Computed values

| crystal | theory | energy required to separate the solid into free neutral atoms [eV atom⁻¹] | observed |
|---|---|---|---|
| B1 tantalum carbide | DFT-r2SCAN | 8.43 | cohesive energy = 1635 kJ/mol, or 8.473 eV per atom (B1) |